Crystal, Symmetry, Method, C11 [GPa], C12 [GPa], C13 [GPa], C22 [GPa], C23 [GPa], C33 [GPa]
AsI3F6, P-1, r2SCAN+rVV10, 18.5, 14.3, 8.2, 24.4, 9.0, 35.9
InSn3Bi, P2_1/m, r2SCAN+rVV10, 63.1, 32.7, 47.1, 65.8, 44.6, 51.1